DFT results

When FeHf₂Si₂ in Immm, no. 71 is calculated with r²SCAN, the electronic density of states near the Fermi level (within about 0.2 eV) is 0.580 states/eV per atom, the polycrystalline shear modulus in the Voigt-Reuss-Hill approximation is 120.0 GPa, the Hill-averaged Young's modulus is 295.9 GPa, the ν_VRH is 0.232, the polycrystalline longitudinal sound velocity is 5.820 km/s and the polycrystalline shear wave velocity is 3.437 km/s.
When HfPtTe4 in P2/m (on the lattice of TiPtTe4) is calculated with vdW-DF2, the electronic density of states near the Fermi level (within about 0.2 eV) is 0.362 states/eV per atom.
When Ba₂MgIn₃ in Cm, no. 8 is calculated with r²SCAN+SOC, the electronic density of states near the Fermi level (within about 0.2 eV) is 0.485 states/eV per atom.
We ran PBEsol on Co₆Cu₂FeNi in Amm2, no. 38 and found that its electronic density of states near the Fermi level (within about 0.2 eV) is 0.892 states/eV per atom, its spin polarization ratio near the Fermi energy is -61.03 % and its maximum site-projected spin moment is 2.450 μ_B.
We ran PBEsol on FeCoNi₂B₄ in Pm, no. 6 (+1.5% axial strain in the [100] direction) and found that its electronic density of states near the Fermi level (within about 0.2 eV) is 0.443 states/eV per atom, its strain energy E_s is 1.959 meV/atom and its tension-positive uniaxial stress is 5.297 GPa.
We ran HSE06 on YNiCu in Pmma and found that its electronic density of states near the Fermi level (within about 0.2 eV) is 0.452 states/eV per atom, its polycrystalline shear modulus in the Voigt-Reuss-Hill approximation is 21.92 GPa, its Hill-averaged Young's modulus is 60.63 GPa, its ν_VRH is 0.383, its polycrystalline longitudinal sound velocity is 4.205 km/s and its polycrystalline shear wave velocity is 1.832 km/s.
We ran PBEsol on the (100) SrAg₂Zn₂ surface in P4/nmm, no. 129 (thickness t = 4.5 Å) (remark: doubtful) and found that its electronic density of states near the Fermi level (within about 0.2 eV) is 0.436 states/eV per atom.
We ran PBEsol+SOC on Y₃ZrO in Pm3̄m, no. 221 and found that its electronic density of states near the Fermi level (within about 0.2 eV) is 1.246 states/eV per atom.
We ran mTASK on FeCo3Pd2 in P2/m and found that its electronic density of states near the Fermi level (within about 0.2 eV) is 0.613 states/eV per atom, its spin polarization ratio near the Fermi energy is -66.62 % and its maximum site-projected spin moment is 3.115 μ_B.
We ran r²SCAN on In₄NAs₃ in P3m1, no. 156 (+1% axial strain in the [0001] direction) and found that its electronic density of states near the Fermi level (within about 0.2 eV) is 0.081 states/eV per atom, its strain energy E_s is 0.827 meV/atom and its tension-positive uniaxial stress is 1.085 GPa.
When BaNa₆Sb in R3̄m, no. 166 is calculated with LAK, the electronic density of states near the Fermi level (within about 0.2 eV) is 0.457 states/eV per atom.
When Sr₂PtCoSi₂ in P4̄m2, no. 115 is calculated with AM05, the electronic density of states near the Fermi level (within about 0.2 eV) is 0.555 states/eV per atom.
When Ti3PbB in Pm-3m (on the lattice of Ti3GaB) is calculated with LAK, the electronic density of states near the Fermi level (within about 0.2 eV) is 0.634 states/eV per atom and the maximum site-projected spin moment is 0.000 μ_B.
We ran rev-vdW-DF2 on LaPt₄Al₃ in R3̄m, no. 166 (under biaxial strain of +0.75% in the (112̄0) plane) and found that its electronic density of states near the Fermi level (within about 0.2 eV) is 0.277 states/eV per atom.
We ran HSEsol on Ge₃Sn₆C in R3m, no. 160 (P = 3 GPa) and found that its electronic density of states near the Fermi level (within about 0.2 eV) is 0.106 states/eV per atom.
When EuCdSn in P63mc is calculated with PBEsol (remark: doubtful), the electronic density of states near the Fermi level (within about 0.2 eV) is 1.540 states/eV per atom.